Calculated properties

When monoclinic InAg5Au4(100) (C2/m) (7.2-Å-thick slab) is calculated with HSE12, the calculated band gap is 0.00 eV.

When amorphous Si27Ge12Te61 oxide is calculated with r²SCAN with HSE06's shift (remark: a learned potential made the glass), the calculated Tauc gap is 3.86 eV and the optical constant n at 633 nm is 1.928.